Simulation summary

compound & symmetry & theory & ΔE vs. FCC [meV per atom] \\
\hline
hexagonal Kr (krypton) & P6$_{3}$/mmc & r2SCAN+D4 & 0.01 \\